DFT results

SrP6 (space group Pm-3m, no. 221)
functional: WC
average volume per atom: 26.4 A^3/atom

Pd(001)/LiGaO2(100) interface
functional: r2SCAN+rVV10
film–substrate separation: 1.87 Å

Cs2CdPb (space group Cmcm, no. 63)
functional: SG4
average volume per atom: 45.9 A^3/atom

CrNi2Ir(101) (space group I-4m2, no. 119), outermost layer Ni, subsurface Ni and Ir
functional: r2SCAN
vacuum work function: 4.44 eV

Ge2As2Te5(0001) on a cubic HfO2(111) substrate
functional: r2SCAN+rVV10
ideal work of separation: 0.32 J/m²
shortest interfacial contact distance: 3.27 Å
potential step due to the interface dipole: -0.07 eV

BaSeP2O8 (space group C2/m, no. 12), -3% equibiaxial strain in (001)
functional: HSE06
theoretical direct band gap: 4.264 eV
energy relative to the unstrained structure: 13.75 meV atom⁻¹
mean in-plane stress σ∥ (positive = tensile): -5.016 GPa

SiO2 (silicon dioxide) (space group C2/m, no. 12)
functional: HSE06
high-frequency relative permittivity: 1.99
refr. index: 1.41
birefringence δ: 0.013
sub-gap reflectivity R: 0.029
electronic polarizability αe: 2.93 Å³ per formula unit
experiment: SiO2 (amorphous): electronic permittivity 2.13; SiO2 (quartz (amethyst), P3121): size of the birefringence 0.009 (single crystal); SiO2 (quartz): refractive index 1.544 (at 589 nm, uniaxial crystal)

Cu3SnS4 (space group I-42m)
functional: r2SCAN
average volume per atom: 19.2 A^3/atom